First-principles data

Within r2SCAN, for the best-conducting or the mean polarisation, LiCaO (space group P42/mmc) is found to have a lowest plasmon energy for the most conductive or the average polarisation of 1.02 eV.

Within r2SCAN, for the best-conducting or the mean polarisation, Ca<sub>2</sub>GeSi (space group Amm2) (remark: above a zero of ε1 at 0.89 eV that is too damped to count) is found to have a lowest plasmon energy for the most conductive or the average polarisation of 13.12 eV.

Within r2SCAN, for the best-conducting or the mean polarisation, Hf<sub>3</sub>LiN<sub>4</sub> (space group I4/mmm) is found to have a lowest plasmon energy for the most conductive or the average polarisation of 1.97 eV.

HoMn2Ge2 (space group I4/mmm, No. 139) was studied in r2SCAN, for the best-conducting or the mean polarisation (remark: above a zero of ε1 at 0.66 eV that is too damped to count), where its lowest plasmon energy for the most conductive or the average polarisation equals 16.49 eV.

Within r2SCAN+rVV10, for the best-conducting or the mean polarisation, La4BiSe3 (space group Pm-3m) is found to have a lowest plasmon energy for the most conductive or the average polarisation of 1.64 eV.

HgPm<sub>4</sub>S<sub>2</sub> (space group R-3m) was studied in r2SCAN+rVV10, for the best-conducting or the mean polarisation (remark: above a zero of ε1 at 0.46 eV that is too damped to count), where its lowest plasmon energy for the most conductive or the average polarisation equals 12.97 eV.

NaCu2Te2 (space group P-3m1) was studied in r2SCAN, for the best-conducting or the mean polarisation, where its lowest plasmon energy for the most conductive or the average polarisation equals 2.00 eV.

MgYO (space group Cmce) was studied in r2SCAN, for the best-conducting or the mean polarisation (remark: above a zero of ε1 at 0.33 eV that is too damped to count), where its lowest plasmon energy for the most conductive or the average polarisation equals 4.18 eV.